First-principles data

- calcium platinum boride CaPt$_6$B$_3$ [Cm]: DFT (r2SCAN) average interband ε₂ between 800 and 2500 nm 51
- La3SiN3Se2 [R-3]: DFT (r2SCAN) average La Bader charge 1.92 e, average Si Bader charge 3.14 e, average N Bader charge -2.08 e, average Se Bader charge -1.33 e
- Y$_4$CSeS$_2$ [P2/m]: DFT (r2SCAN) average volume of yttrium atoms by Bader partitioning 15.0 Å³, average volume of carbon atoms by Bader partitioning 22.2 Å³, average volume of selenium atoms by Bader partitioning 28.9 Å³, average volume of sulfur atoms by Bader partitioning 27.8 Å³
- gallium aluminum phosphide GaAl$_2$P$_3$ [Cc]: hybrid DFT (HSE06) calculated VBM–CBM gap 2.3 eV